LDA (VWN) run on MnZnO2 [P-4m2, #115] finished: net magnetic moment = 1.24 μB per atom
GGA-PBEsol run on Mn3Co2Pt3Ni4 [P2/m, #10] finished: net magnetic moment = 1.27 μB per atom
GGA-PBEsol run on Fe3Se [Cmcm, #63] finished: net magnetic moment = 1.46 μB per atom
r²SCAN+SOC run on Gd2Si2O7 [C2/m, #12], +1.5% biaxial strain in the (100) plane finished: net magnetic moment = 1.27 μB per atom
rev-vdW-DF2 run on Pb4PdS4 [R3m] finished: net magnetic moment = 0.00 μB per atom
r²SCAN+rVV10 run on NiGaTe2 [I-42d, #122] finished: net magnetic moment = 0.12 μB per atom
r²SCAN run on La3YO6 [P-3m1, #164] finished: net magnetic moment = 0.00 μB per atom
r²SCAN+rVV10 run on RbCa2NpBr8 [P2/m, #10] finished: net magnetic moment = 0.00 μB per atom